DFT results

Crystal; Symmetry; Case; Theory; Remark; Result
Ti7Mn8AlH2 (titanium manganese aluminum hydride); P4/mmm; -; r²SCAN; the magnetic order is undecided; net magnetic moment 0.62 μB/atom
Nb3Te5; C2/m; -; r2SCAN+rVV10; -; volume 25.9 Å³/atom
Zn-In compound Zn4In; Cmcm; -; r²SCAN; -; "reflectance (450 nm) 88 %; reflectance (550 nm) 87 %; reflectance (633 nm) 85 %; reflectance (650 nm) 85 %"
Cu2ZnSiTeS3; Cm; at 300 K; r²SCAN; -; "lattice thermal conductivity (a) 6.5 W/(m K); lattice thermal conductivity (b) 5.1 W/(m K); lattice thermal conductivity (c) 5.8 W/(m K)"
Zr3AlN (zirconium aluminum nitride); Cmcm; W_Zr (15-fold site), 1 in 18; r2SCAN+SOC; -; density of states within about 0.4 eV of the Fermi level 0.504 states/eV per atom
CoTeO4; P21/c; -; r2SCAN+U shifted to the HSE06 gap; -; "computed onset above band gap 0.74 eV; onset of direct absorption at 10 per μm 3.48 eV; direct absorption at 589 nm 0.018 per μm; efficiency of an ideal solar cell 0.5 μm thick by direct absorption 7.7 %"
CoSnO3 (cobalt tin oxide); R-3; -3% uniaxial strain along [0001]; PBEsol; -; volume 11.1 Å³/atom
LiBr (100) grown on Ca2Ga2O5 (110); -; -; r2SCAN+rVV10; -; "work of separation 0.618 J/m²; shortest distance across 1.79 Å; interface dipole -0.787 eV"
CdZn5O6 (cadmium zinc oxide); C2/m; neutral V_O (next to 6 Zn), 24-atom cell; HISS; -; "computed widest gap near the Fermi level 1.744 eV; computed gap between filled and empty levels 1.744 eV"
BaSn2Ge2; I4/mmm; -; r²SCAN; -; "reflectance (450 nm) 62 %; reflectance (550 nm) 63 %; reflectance (633 nm) 63 %; reflectance (650 nm) 63 %"
Cd3MnTe4; Pmm2; -; HSE06; -; computed band gap 2.01 eV
Sc3RhGa3Ge2 (scandium rhodium gallium germanide); P-62m; -; r²SCAN; -; "states at the Fermi level per eV per atom of its element (Sc 3d) 0.49; states at the Fermi level per eV per atom of its element (Rh 4d) 0.19; states at the Fermi level per eV per atom of its element (Ga 4s) 0.009; states at the Fermi level per eV per atom of its element (Ga 4p) 0.12; states at the Fermi level per eV per atom of its element (Ge 4s) 0.011; states at the Fermi level per eV per atom of its element (Ge 4p) 0.058"
Y2Co3NiSi4 (yttrium cobalt nickel silicide); C222; -; PBEsol; doubtful; density of states within about 0.2 eV of the Fermi level 0.709 states/eV per atom
Ho-Ni-Au compound HoNi4Au; F-43m; -; r²SCAN; -; "net moment without 4f moments 1.36 μB per formula unit; magnetisation without 4f moments 0.19 T; spin polarisation at Fermi level percent without 4f moments -70"
BiScSe3; P21/m; -; an optimally tuned hybrid (PBE-based); -; "tuned share of exact exchange at short range 31.4 %; spread of the Wannier function that it's tuned on 2.47 Å²"
MgLa2Ni3Sb4 (magnesium lanthanum nickel antimonide); P-4m2; neutral V_Sb (site 1 of 3), 30-atom cell, from the pure elements; MS-B86bl; doubtful: it includes the strain energy of another functional's geometry; formation energy 1.63 eV